Computed values

crystal, space group, functional, result
RuCo5Cu2, Immm, PBEsol+DMFT, coefficient of the T-linear term in the electronic heat capacity 133.84 mJ/(mol K²)
V6FeRh, Cmmm, DFT-r2SCAN, energy above the convex hull 42 meV per atom; energy of cohesion 4.95 eV/atom; electronic density of states at the Fermi level N(EF) 0.68 per eV per atom; unenhanced Sommerfeld coefficient γ 12.88 mJ/(mol K²); mass density 7.44 g/cc
Sc3InN4, Pmmm, PET-OMAD-S (machine-learned potential), wavenumber of the lowest-lying optical phonon at the Brillouin zone centre (negative if imaginary) 132.4 cm⁻¹; αV/3 (300 K) 8.704 ×10⁻⁶ K⁻¹; mean Gruneisen parameter ⟨γ⟩ (300 K) 1.802; CP(T = 300 K) 159.04 J/(mol K); third-law entropy at 298.15 K 143.60 J/(mol K)
YAg2Zn, Cmcm, DFT-r2SCAN, energy above the convex hull 86 meV per atom; energy of cohesion 3.08 eV/atom; electronic density of states at the Fermi level N(EF) 0.61 per eV per atom; unenhanced Sommerfeld coefficient γ 5.76 mJ/(mol K²); mass density 7.58 g/cc
ordered In0.75Ga0.25Sb, I-42m, r²SCAN+rVV10, lattice vibrational entropy at 50 K 15.6 J/(mol K); lattice vibrational entropy at 100 K 36.2 J/(mol K); lattice vibrational entropy at 200 K 65.6 J/(mol K); lattice vibrational entropy at 298 K 84.4 J/(mol K); lattice vibrational entropy at 600 K 118.6 J/(mol K); lattice vibrational entropy at 1000 K 144.0 J/(mol K)
CrCo2, Cm, PBEsol+DMFT, coefficient of the T-linear term in the electronic heat capacity 15.006 mJ/(mol K²)
VIrPt2, Ama2, DFT-r2SCAN, energy above the convex hull 63 meV per atom; energy of cohesion 6.26 eV/atom; electronic density of states at the Fermi level N(EF) 0.85 per eV per atom; unenhanced Sommerfeld coefficient γ 8.04 mJ/(mol K²); mass density 18.31 g/cc; formation energy per atom including spin-orbit coupling -0.462 eV/atom
ZrVMo2N4, P2/m, PBEsol+DMFT, coefficient of the T-linear term in the electronic heat capacity 11.008 mJ/(mol K²)